compound, space group, theory, remark, result
triclinic Cu4P4As7N, "P1, No. 1", PET-MAD-S 1.6 (machine-learned potential), -, cell volume V 294.8 Å³; number of atoms in the cell 16
orthorhombic intermetallic Ir6Zn3Al2Ga, "Cmmm, No. 65", GGA-PBEsol, -, cell volume V (Z = 2) 321.5 Å³
orthorhombic intermetallic ScTi2Al7, "Cmmm, No. 65", r²SCAN, -, cell volume V 324.8 Å³; number of atoms in the cell 20
hexagonal Hf4B4BiS, "P-6m2, No. 187", r²SCAN, -, cell volume V (10 atoms) 138.9 Å³; volume per atom 13.89 Å³
hexagonal WCrP2Cl2, "P-6m2, No. 187", rev-vdW-DF2, -, cell volume V (6 atoms) 97.64 Å³; volume per atom 16.27 Å³
LiCuHgI4, P222, GGA-PBEsol, -, cell volume V (Z = 1) 237.7 Å³
cubic zirconium germanide (ZrGe), "Fm-3m, No. 225", r²SCAN, -, cell volume V 163.8 Å³; number of atoms in the cell 8
rhombohedral Pb4SSeTe2, "R3m, No. 160", GFN1-xTB (tight binding), -, cell volume V (hexagonal axes) 653.3 Å³; number of atoms in the cell 24; volume per atom 27.22 Å³
cubic intermetallic La6CoNi6Al16, "Fm-3m, No. 225", GGA-PBE, -, cell volume V (Z = 4) 2061 Å³
Cs2YbBrCl3, Immm, LAK, -, cell volume V 515.7 Å³; number of formula units Z 2
rhombohedral lanthanum nitride (La2N), "R-3m, No. 166", r²SCAN+rVV10, -, "cell volume V (hexagonal axes, Z = 3) 234.8 Å³"
ZnIn2SnN4, I-4, GGA-PBEsol, -, cell volume V (16 atoms) 230.7 Å³
hexagonal niobium arsenide (NbAs), "P-6m2, No. 187", PET-OMAD-S (machine-learned potential), -, cell volume V (Z = 1) 34.23 Å³; volume per atom 17.11 Å³
orthorhombic AlB3AsSb3, "Pmm2, No. 25", HISS+SOC, -, cell volume V 151.8 Å³; number of atoms in the cell 8; volume per atom 18.98 Å³
hexagonal intermetallic Hf6NiBi2, "P-62m, No. 189", r²SCAN, -, cell volume V (Z = 1) 191.9 Å³; volume per atom 21.32 Å³
rhombohedral cesium praseodymium sulfide (CsPrS2), "R-3m, No. 166", PBEsol+U, -, cell volume V (hexagonal axes) 365.5 Å³; number of atoms in the cell 12
monoclinic Fe2O2(TeO3), "P2_1/c, No. 14", r²SCAN+U, -, cell volume V 404.2 Å³; number of formula units Z 4
trigonal CaGaGeH, "P3m1, No. 156", r²SCANh, -, cell volume V 69.76 Å³; number of formula units Z 1
RbCd4P2Bi, R-3m, MS-PBEl, -, cell volume V (hexagonal axes) 688.7 Å³; number of formula units Z 3
rhombohedral silver bismuth oxide (AgBiO2), "R-3m, No. 166", MACE-MPA-0 (machine-learned potential), -, cell volume V (hexagonal axes) 190.8 Å³; number of atoms in the cell 12
aluminate sodalite Ca4Al6WO16, "I-43m, No. 217", PBE+D3, D3 may have made this false, cell volume V (Z = 2) 826.2 Å³; volume per atom 15.30 Å³
orthorhombic Cs2K2TeSe, "Imma, No. 74", PET-OMat-S (machine-learned potential), -, cell volume V 1088 Å³; number of formula units Z 4
η-Cu2In, -, PW91, -, cell volume V (6 atoms) 92.80 Å³
monoclinic vanadium tin germanide (V3SnGe5), "C2, No. 5", GGA-PBEsol, -, cell volume V (18 atoms) 271.1 Å³
cubic barium aluminum niobium oxide (Ba2AlNbO6), "Fm-3m, No. 225", SevenNet-l3i5+D3(BJ) (machine-learned potential), -, cell volume V 516.1 Å³; number of atoms in the cell 40; volume per atom 12.90 Å³
orthorhombic iron tungsten oxide (Fe2WO6), "Pnnm, No. 58", r²SCAN+U, -, cell volume V (Z = 2) 204.1 Å³; volume per atom 11.34 Å³
ScAuSi, F-43m, GGA-PBEsol, -, cell volume V 228.5 Å³; number of atoms in the cell 12; volume per atom 19.05 Å³
orthorhombic OsCl2F2, "Cmmm, No. 65", r²SCAN+rVV10, -, cell volume V 174.4 Å³; number of atoms in the cell 10; volume per atom 17.44 Å³
hexagonal tantalum tungsten molybdenum sulfide (TaW2MoS8), "P-6m2, No. 187", PBE+D3(BJ), -, cell volume V 212.3 Å³; number of formula units Z 1
orthorhombic intermetallic CoRuPt2Ni3, "Imm2, No. 44", PET-OMat-S (machine-learned potential), -, cell volume V 178.5 Å³; number of atoms in the cell 14
cubic intermetallic CsBaHgBi, "F-43m, No. 216", PET-MAD-S 1.6 (machine-learned potential), -, cell volume V 672.7 Å³; number of atoms in the cell 16
tetragonal Zn4GeSi3N8, "P-4, No. 81", LDA, -, cell volume V 164.1 Å³; number of formula units Z 1; volume per atom 10.26 Å³